{"formula": "orthorhombic RhPd₄Pt₃", "sg": "No. 25", "xc": "r²SCAN", "states at the Fermi level per eV per atom of its element (Rh 4d)": 1.42, "states at the Fermi level per eV per atom of its element (Pd 4d)": 1.16, "states at the Fermi level per eV per atom of its element (Pt 5d)": 1.25}
{"formula": "tetragonal Pd₈Zn₂Se", "sg": "No. 123", "xc": "r²SCAN", "states at the Fermi level per eV per atom of its element (Pd 4d)": 0.63, "states at the Fermi level per eV per atom of its element (Zn 3d)": 0.012, "states at the Fermi level per eV per atom of its element (Se 4p)": 0.37}
{"formula": "hexagonal Ti₃PdC₂", "sg": "No. 194", "xc": "r²SCAN", "states at the Fermi level per eV per atom of its element (Ti 3d)": 1.00, "states at the Fermi level per eV per atom of its element (Pd 4d)": 0.29, "states at the Fermi level per eV per atom of its element (C 2p)": 0.10}
{"formula": "monoclinic Y₃IrGa₃", "sg": "No. 12", "xc": "r²SCAN", "states at the Fermi level per eV per atom of its element (Y 4d)": 0.49, "states at the Fermi level per eV per atom of its element (Ir 5d)": 0.30, "states at the Fermi level per eV per atom of its element (Ga 4s)": 0.015, "states at the Fermi level per eV per atom of its element (Ga 4p)": 0.26}
{"formula": "tetragonal CaYNi₄Si₄", "sg": "No. 123", "xc": "r²SCAN", "states at the Fermi level per eV per atom of its element (Ca 3d)": 0.39, "states at the Fermi level per eV per atom of its element (Y 4d)": 0.65, "states at the Fermi level per eV per atom of its element (Ni 3d)": 0.62, "states at the Fermi level per eV per atom of its element (Si 3p)": 0.32}
{"formula": "tetragonal Y₂Rh₃IrSi₄", "sg": "No. 115", "xc": "r²SCAN", "states at the Fermi level per eV per atom of its element (Y 4d)": 0.61, "states at the Fermi level per eV per atom of its element (Rh 4d)": 0.38, "states at the Fermi level per eV per atom of its element (Ir 5d)": 0.32, "states at the Fermi level per eV per atom of its element (Si 3p)": 0.23}
{"formula": "tetragonal La₂Pt₄GaSb₃", "sg": "No. 115", "xc": "r²SCAN", "states at the Fermi level per eV per atom of its element (La 5d)": 0.49, "states at the Fermi level per eV per atom of its element (La 4f)": 0.11, "states at the Fermi level per eV per atom of its element (Pt 5d)": 0.22, "states at the Fermi level per eV per atom of its element (Ga 4s)": 0.11, "states at the Fermi level per eV per atom of its element (Ga 4p)": 0.29, "states at the Fermi level per eV per atom of its element (Sb 5s)": 0.042}
{"formula": "rhombohedral Ti₅CN₄", "sg": "No. 166", "xc": "r²SCAN", "states at the Fermi level per eV per atom of its element (Ti 3d)": 0.66, "states at the Fermi level per eV per atom of its element (C 2p)": 0.11, "states at the Fermi level per eV per atom of its element (N 2p)": 0.11}
{"formula": "orthorhombic La₂IrPdSi₄", "sg": "No. 38", "xc": "r²SCAN", "states at the Fermi level per eV per atom of its element (La 5d)": 0.54, "states at the Fermi level per eV per atom of its element (La 4f)": 0.085, "states at the Fermi level per eV per atom of its element (Ir 5d)": 0.37, "states at the Fermi level per eV per atom of its element (Pd 4d)": 0.19, "states at the Fermi level per eV per atom of its element (Si 3p)": 0.29}
{"formula": "orthorhombic ScZnIn", "sg": "No. 44", "xc": "r²SCAN", "states at the Fermi level per eV per atom of its element (Sc 3d)": 1.03, "states at the Fermi level per eV per atom of its element (Zn 3d)": 0.012, "states at the Fermi level per eV per atom of its element (In 5s)": 0.010, "states at the Fermi level per eV per atom of its element (In 5p)": 0.19}
{"formula": "tetragonal BaRhPtSn₂", "sg": "No. 129", "xc": "r²SCAN", "states at the Fermi level per eV per atom of its element (Ba 5d)": 0.54, "states at the Fermi level per eV per atom of its element (Rh 4d)": 0.81, "states at the Fermi level per eV per atom of its element (Pt 5d)": 0.26, "states at the Fermi level per eV per atom of its element (Sn 5s)": 0.047, "states at the Fermi level per eV per atom of its element (Sn 5p)": 0.56}
{"formula": "hexagonal UIr₃B₂", "sg": "No. 191", "xc": "r²SCAN", "states at the Fermi level per eV per atom of its element (U 6d)": 0.14, "states at the Fermi level per eV per atom of its element (U 5f)": 1.09, "states at the Fermi level per eV per atom of its element (Ir 5d)": 0.22, "states at the Fermi level per eV per atom of its element (B 2p)": 0.10}
{"formula": "hexagonal Ti₆ZnSb₂", "sg": "No. 189", "xc": "r²SCAN", "states at the Fermi level per eV per atom of its element (Ti 3d)": 0.93, "states at the Fermi level per eV per atom of its element (Zn 3d)": 0.046, "states at the Fermi level per eV per atom of its element (Sb 5s)": 0.004, "states at the Fermi level per eV per atom of its element (Sb 5p)": 0.045}
{"formula": "ZrTaZn4", "sg": "F-43m", "xc": "r²SCAN", "states at the Fermi level per eV per atom of its element (Zr 4d)": 0.82, "states at the Fermi level per eV per atom of its element (Ta 5d)": 1.31, "states at the Fermi level per eV per atom of its element (Zn 3d)": 0.015}
{"formula": "cubic YTh₃P₄", "sg": "No. 221", "xc": "r²SCAN", "states at the Fermi level per eV per atom of its element (Y 4d)": 0.50, "states at the Fermi level per eV per atom of its element (Th 6d)": 0.56, "states at the Fermi level per eV per atom of its element (Th 5f)": 0.31, "states at the Fermi level per eV per atom of its element (P 3p)": 0.081}
{"formula": "orthorhombic Fe₃Rh₂Pt₃", "sg": "No. 71", "xc": "r²SCAN", "states at the Fermi level per eV per atom of its element (Fe 3d)": 0.71, "states at the Fermi level per eV per atom of its element (Rh 4d)": 0.74, "states at the Fermi level per eV per atom of its element (Pt 5d)": 0.33}
{"formula": "Sr2NiScPO3", "sg": "P4/nmm", "xc": "r²SCAN", "states at the Fermi level per eV per atom of its element (Sr 4d)": 0.076, "states at the Fermi level per eV per atom of its element (Ni 3d)": 0.62, "states at the Fermi level per eV per atom of its element (Sc 3d)": 0.013, "states at the Fermi level per eV per atom of its element (P 3p)": 0.49, "states at the Fermi level per eV per atom of its element (O 2p)": 0.008}
{"formula": "orthorhombic Ca₃Pt₃Cu", "sg": "No. 63", "xc": "r²SCAN", "states at the Fermi level per eV per atom of its element (Ca 3d)": 0.24, "states at the Fermi level per eV per atom of its element (Pt 5d)": 0.22, "states at the Fermi level per eV per atom of its element (Cu 3d)": 0.13}
{"formula": "orthorhombic Cu₂OSe", "sg": "No. 63", "xc": "r²SCAN", "states at the Fermi level per eV per atom of its element (Cu 3d)": 0.38, "states at the Fermi level per eV per atom of its element (O 2p)": 0.28, "states at the Fermi level per eV per atom of its element (Se 4p)": 0.58}
{"formula": "tetragonal La₂Rh₃GaGe₄", "sg": "No. 115", "xc": "r²SCAN", "states at the Fermi level per eV per atom of its element (La 5d)": 0.66, "states at the Fermi level per eV per atom of its element (La 4f)": 0.093, "states at the Fermi level per eV per atom of its element (Rh 4d)": 0.52, "states at the Fermi level per eV per atom of its element (Ga 4s)": 0.066, "states at the Fermi level per eV per atom of its element (Ga 4p)": 0.22, "states at the Fermi level per eV per atom of its element (Ge 4s)": 0.037}
{"formula": "tetragonal Mg₂NiRh₂PdZn₂", "sg": "No. 115", "xc": "r²SCAN", "states at the Fermi level per eV per atom of its element (Ni 3d)": 0.62, "states at the Fermi level per eV per atom of its element (Rh 4d)": 0.57, "states at the Fermi level per eV per atom of its element (Pd 4d)": 0.23, "states at the Fermi level per eV per atom of its element (Zn 3d)": 0.010}
{"formula": "tetragonal IrPt", "sg": "No. 129", "xc": "r²SCAN", "states at the Fermi level per eV per atom of its element (Ir 5d)": 1.00, "states at the Fermi level per eV per atom of its element (Pt 5d)": 0.79}
{"formula": "monoclinic La₂MnSi₂", "sg": "No. 12", "xc": "r²SCAN", "states at the Fermi level per eV per atom of its element (La 5d)": 0.11, "states at the Fermi level per eV per atom of its element (La 4f)": 0.012, "states at the Fermi level per eV per atom of its element (Mn 3d)": 0.091, "states at the Fermi level per eV per atom of its element (Si 3p)": 0.050}
{"formula": "LaPd3Au2", "sg": "P6/mmm", "xc": "r²SCAN", "states at the Fermi level per eV per atom of its element (La 5d)": 0.39, "states at the Fermi level per eV per atom of its element (La 4f)": 0.036, "states at the Fermi level per eV per atom of its element (Pd 4d)": 0.32, "states at the Fermi level per eV per atom of its element (Au 5d)": 0.065}